r²SCAN+rVV10 gives monoclinic AgTa₂Te₄ (Pm, No. 6) a bulk modulus of 59 GPa.
r²SCAN+rVV10 gives hexagonal KNbTe₂ (0001) (P6₃/mmc, No. 194) a surface energy of 0.59 J/m2.
MACE-MPA-0 (machine-learned potential) predicts that monoclinic BaNi₂Si₂ (C2/m, No. 12) (remark: without LO-TO splitting) has a highest zone-center phonon of 394 cm-1.
r²SCAN gives cubic Sc₃GaO (Pm3̄m, No. 221) a volume of 16.3 Å³/atom.
r²SCAN+rVV10 gives tetragonal Na₂SrUTe₄ (I4̄m2, No. 119) a nearest neighbours (U–Te) of 2.99 Å, a nearest neighbours (Na–Te) of 3.19 Å and a nearest neighbours (Sr–Te) of 3.20 Å.
r²SCAN predicts that monoclinic Ca₄Cu₅Ge₃ (Cm, No. 8) has a volume of 18.8 Å³/atom.
r²SCAN gives Sr2PdAu3 (Pmm2) a mean Bader charge (Sr) of 1.46 e, a mean Bader charge (Pd) of -0.66 e and a mean Bader charge (Au) of -0.75 e.
r²SCAN+rVV10 predicts that monoclinic La₂I₅ (P2₁/m, No. 11) has a largest spin moment within a sphere of 0.20 μB.